DFT results

BaNiZn [No. 187] by PET-OMat-S (machine-learned potential) → incompressibility 42 GPa
Ba10Bi4O3 [I4/mmm] by r2SCAN+rVV10 → incompressibility 39 GPa